Simulation summary

According to r2SCAN, a (110)-oriented M-GdNbO4 surface (GdO-terminated, with O beneath, from the bulk band edges) has a surface ionization energy of 5.59 eV.

At the r2SCAN level, Y5PdSe4 (C2/m) shows a mean Bader charge (Y) of 1.73 e, a mean Bader charge (Pd) of -2.30 e and a mean Bader charge (Se) of -1.59 e.

At the r2SCAN level, Cs3Ag2Cl2F5 (I4/mmm) shows a nearest neighbours (Ag–F) of 2.13 Å, a nearest neighbours (Ag–Cl) of 2.46 Å and a nearest neighbours (Cs–F) of 3.06 Å.

According to r2SCAN, the Mössbauer hyperfine parameters of 193Ir in Zr2IrCu (Pmc2_1) has an isomer shift against Ir metal (Ir) of 2.34 mm/s.

According to HSE06 + spin-orbit coupling, electrons in BeO (P42/mnm) has a Seebeck coefficient at 900 K (doping 1e+18 per cm³) of -567 μV/K, a Seebeck coefficient at 900 K (doping 1e+19 per cm³) of -370 μV/K and a Seebeck coefficient at 900 K (doping 1e+20 per cm³) of -183 μV/K.

At the r2SCAN level, a (021)-oriented Mn6CoRu surface (Cmmm) shows a surface energy of 2.07 J/m².

According to r2SCAN, TlBr3 (R-3) has a r2SCAN gap without the coupling of 1.85 eV.

At the r²SCAN+rVV10 level, Cs2Pt3S4 (Fmmm) shows a quadrupole coupling size (S) of 6.72 MHz and a highest NQR line (S) of 3.37 MHz.

At the r2SCAN level, a (110)-oriented L12 YPd3 surface (terminated by a half layer of Pd, with YPd beneath) shows an outer atoms move out from slab middle (Pd) of -0.20 Å.

According to r2SCAN, the HfZn2/ZnO (0001) metal-semiconductor junction has an interface energy of -1.40 J/m².

According to HSE06, the aluminum–vacancy complex (Al_Zn–V_Te) in ZnTe (remark: Al_Zn–v_Te can rearrange into a lower defect) has a net spin moment (charge +3) of 0 μB and a net spin moment (charge +1) of 0 μB.

At the r2SCAN level, Ba2Cu2P2Te2O13 (C2/c) (at 300 K) shows a median speed (heat carriers along the worst direction) of 1.4 km/s and a median lifetime (heat carriers along the worst direction) of 6.8 ps.